r2SCAN+rVV10 predicts that ZrSnTe4 (space group Cmc21) has a heat of formation of -0.64 eV per atom. DFT (r2SCAN) predicts that CsKHgPb (space group Ama2) has a lowest optical phonon frequency at Γ (imaginary shown as negative) of 29.71 cm-1. r2SCAN+rVV10 gives Ag8GeTe6 (space group P1, #1) a computed minimum direct band gap of 0.36 eV and a bandgap calculated with spin–orbit coupling (SOC) of 0.30 eV. When Ag8GeTe6 (F-43m) is measured, the optical gap is 0.47 eV (295 K, absorption edge) and the optical gap is 0.43 eV (293 K, absorption edge). DFT (r2SCAN) predicts that Sc3Al3C2O5 (space group P63/mmc) has a low-frequency dielectric constant of 19.6. DFT (r2SCAN) predicts that AuZn2Ga (space group P21/m, #11) has a magnitude of e²qQ/h at the Ga site of 27.5 MHz and a highest pure quadrupole resonance frequency of gallium of 15.1 MHz. DFT (r2SCAN) predicts that Cs2MnH6 (space group P63mc, #186) has an electron density-of-states effective mass of 11 m0, a 300 K effective density of conduction-band states N_C of 9.4e+20 per cm³, an E(next same-spin CB) − E(lowest CB) of 0.00 eV, an exchange splitting between the conduction band minima of the two spin channels of 0.20 eV, an effective hole mass of 8.1 m0 and a density of states effective mass of holes of 12 m0. DFT (r2SCAN) predicts that Ca2PdNbO6 (space group P21/m, #11) has an elastic tensor component C44 of 81.9 GPa, an elastic tensor component C55 of 68.5 GPa, an elastic tensor component C66 of 65.0 GPa, an elastic tensor component C15 of 25.5 GPa, an elastic tensor component C25 of 2.1 GPa and an elastic tensor component C35 of 14.7 GPa. DFT (r2SCAN) gives the (111) facet of cubic ZrPt3 a surface energy γ of 1.84 J m-2.